{"formula": "(NH4)2SrFe(CN)6", "sg": "P21/c", "case": "holes", "xc": "HSE06+SOC", "remark": "The holes are so heavy that they may hop rather than move in bands, which the calculation assumes", "thermopower at 600 K for a doping level of 1e+18 cm⁻³ [μV K⁻¹]": 818, "thermopower at 600 K for a doping level of 1e+19 cm⁻³ [μV K⁻¹]": 619, "thermopower at 600 K for a doping level of 1e+20 cm⁻³ [μV K⁻¹]": 421, "thermopower at 600 K for a doping level of 1e+21 cm⁻³ [μV K⁻¹]": 223}
{"formula": "Heusler GaCrFe2", "sg": "Fm-3m", "xc": "r2SCAN", "interband contribution to ε2 at 0.5 eV": 69, "interband contribution to ε2 at 0.75 eV": 55, "interband contribution to ε2 at 1 eV": 33, "interband contribution to ε2 at 1.25 eV": 32, "interband contribution to ε2 at 1.5 eV": 31, "interband contribution to ε2 at 2 eV": 26}
{"formula": "La2GeI2", "sg": "R-3m", "case": "evaluated at temperature T = 300 K", "xc": "r2SCAN+rVV10", "wavenumber below which modes carry 50% of the heat in a polycrystal with 100 nm grains [cm⁻¹]": 47, "wavenumber below which modes carry 90% of the heat in a polycrystal with 100 nm grains [cm⁻¹]": 125}
{"formula": "Au2RuF8", "sg": "P-1", "xc": "r2SCAN+rVV10", "K/G": 2.52, "vl [km/s]": 2.55, "sound velocity vT (shear mode) [km/s]": 1.30, "average elastic wave velocity vm [km/s]": 1.45, "θ_Debye [K]": 178, "minimum lattice thermal conductivity κ_min [W/m·K]": 0.49}
{"formula": "Rh5HfSc2B2", "sg": "P4/mbm", "xc": "r2SCAN", "B 2p PDOS per atom integrated over occupied states": 2.5, "mean energy of the filled boron 2p states measured from the Fermi level [eV]": -4.54}
{"formula": "SrCa2LaPd", "sg": "P4/mmm", "xc": "r2SCAN", "shear modulus [GPa]": 15.9, "Young's modulus [GPa]": 40.2, "Poisson's ratio σ": 0.27, "density [g/cm^3]": 3.53, "incompressibility K [GPa]": 28.1, "AU": 0.29}
{"formula": "YSc(AsO4)2", "sg": "I-4m2", "case": "at 300 K", "xc": "r2SCAN", "phonon thermal conductivity in the a direction inside one 100 nm grain [W/m·K]": 4.7, "phonon thermal conductivity in the b direction inside one 100 nm grain [W/m·K]": 4.7, "intragranular κ_lat along the c axis (grain size 100 nm) [W/m·K]": 6.0}
{"formula": "VUBa3S6", "sg": "R-3c", "xc": "r2SCAN+rVV10", "electron DOS effective mass [m₀]": 3.5, "Nc at 300 K [cm^-3]": 1.6e+20, "energy separation to the next conduction band of the same spin [eV]": 0.07, "effective mass (holes) [m₀]": 23, "hole density-of-states effective mass [m₀]": 14, "effective DOS Nv (T = 300 K) [cm^-3]": 1.3e+21}
{"formula": "Ca2IrH5", "sg": "I4mm", "xc": "r2SCAN", "electron mass m* in the basal (ab) plane [m₀]": 0.71, "effective electron mass in the c direction [m₀]": 0.55}
{"formula": "InReNbTa", "sg": "P4/nmm", "xc": "r2SCAN", "average volume per atom [Å³/atom]": 19}
{"formula": "CaO2 (calcium dioxide)", "sg": "I41/amd", "xc": "SCAN", "remark": "doubtful", "average DOS within approximately ±0.2 eV of the Fermi level [states/eV per atom]": 0.051}
{"formula": "ZnFe2Ti3", "sg": "P4/mmm", "case": "under 2.5 GPa pressure", "xc": "HSE06", "lowest optical-branch frequency at the BZ center (negative for an imaginary mode) [cm⁻¹]": 122.3}